[r²SCAN+rVV10] trigonal Rb4Ag3O2 in P321, wavelength: 633, thickness: 10: redness a* = -9, yellowness b* = 55, chroma C* = 56, share of sunlight that a flat surface absorbs = 46 %, transmittance of daylight through a film 10 nm thick = 91 %, width of the hyperbolic range of photon energy = 1.02 eV